Crystal	Space group	Case	Method	Seebeck coefficient with 10¹⁹ holes per cm³ at 600 K by AMSET [μV/K]	Peak power factor with holes at 600 K by AMSET [μW/(cm K²)]	Peak power factor with holes at 600 K by AMSET along the best axis [μW/(cm K²)]	Ratio of the best axis's peak power factor with holes at 600 K by AMSET to the worst axis's at that doping	Peak figure of merit with holes at 600 K for an assumed lattice
trigonal MgSb$_2$I$_2$	P-3m1, trigonal	temperature: 600, bands: hse06, carriers: holes, doping: 19	AMSET without the carriers' screening of phonons (r²SCAN's bands fitted to HSE06's, with spin-orbit coupling)	378	7.0	9.2	3.0	0.35